Calculated properties

Compound & Symmetry & Theory & Remark & Enthalpy of formation [eV per atom] \\
\hline
MnIr4 & I4/m & PBEsol & - & -0.1 \\
La$_{2}$AgO$_{2}$ & I4/mmm & r2SCAN & - & -2.6 \\
CaZn$_{2}$N$_{2}$ & P$\bar{3}$m1 & r2SCANh & - & -0.5 \\
La$_{2}$Mg$_{2}$Al$_{15}$ & R$\bar{3}$m & r2SCAN & - & -0.2 \\
TiGaBr$_{6}$ & R$\bar{3}$ & GAM & - & -0.9 \\
CsNa4CuO2Se & P4/mmm & PBEsol & - & -1.0 \\
AgBGeO$_{4}$ & I$\bar{4}$ & MACE-MPA-0 (machine-learned potential) & - & -1.7 \\
LaIrZnAl & R3m & r2SCAN & - & -0.7 \\
Mg$_{4}$SnGe$_{11}$Se$_{24}$ & P312 & r2SCAN+rVV10 & - & -0.5 \\
Ba$_{2}$Pt$_{3}$AgSn$_{4}$ & P$\bar{4}$m2 & r2SCAN+D3(BJ)+SOC & - & -0.7 \\
Cs$_{5}$Ti$_{2}$S$_{6}$ & C2/c & r2SCAN+rVV10 & - & -1.6 \\
SrIr$_{2}$O$_{5}$ & Pm & r2SCAN & - & -1.4 \\
ScZrNiZn & F$\bar{4}$3m & r2SCAN & - & -0.3 \\
LuMn2Si2 & I4/mmm & r2SCAN & - & -0.6 \\
La$_{5}$Ta$_{2}$O$_{12}$ & C2/m & HSE06 & doubtful: it includes the strain energy of another functional's geometry & -3.5 \\
ZrHfAlC & P-3m1 & PBEsol & - & -0.7 \\
Ba$_{8}$CaMg$_{2}$ & Immm & r2SCAN & - & 0.0 \\
Sc$_{3}$CuSi$_{2}$ & Pnma & r2SCAN & - & -0.7 \\
YAsTe & Pnma & r2SCAN+rVV10 & - & -1.4 \\
CoNi9Rh2 & P4/mmm & r2SCAN & - & 0.0 \\
Ta4VSi3 & I4/mcm & r2SCAN & - & -0.6 \\
Sm$_{4}$Co$_{3}$Ga$_{16}$ & P4/mmm & r2SCAN & - & -0.5 \\
Sr$_{3}$Si$_{4}$ & C2/c & r2SCAN & - & -0.5 \\
antiperovskite Fe3RhN & Pm-3m & r2SCAN & - & -0.1 \\